DFT results

## perovskite HfSrS3 (Pnma), gap: G0W0, wavelength: 248, thickness: 500
r2SCAN+rVV10 with independent particles and G0W0's gap, where absorption reaches 1 per μm results
photon energy at which the absorption coefficient reaches 1 μm⁻¹: 2.72 eV

## Tb2SrS4 (Pnma)
r2SCAN+rVV10 with independent particles and HSE06's gap, where absorption reaches 1 per μm results
remark: 0.74 eV above the gap
photon energy at which the absorption coefficient reaches 1 μm⁻¹: 3.35 eV

## In3KSe3 (Pnnm)
r2SCAN with independent particles and HSE06's gap, where absorption reaches 1 per μm results
remark: by direct transitions alone, 0.07 eV above the indirect gap
photon energy at which the absorption coefficient reaches 1 μm⁻¹: 1.51 eV

## Ba2O5Se (C2/m), gap: HSE06, wavelength: 589, thickness: 500
r2SCAN with independent particles and HSE06's gap, where absorption reaches 1 per μm results
remark: 0.59 eV above the gap
photon energy at which the absorption coefficient reaches 1 μm⁻¹: 4.61 eV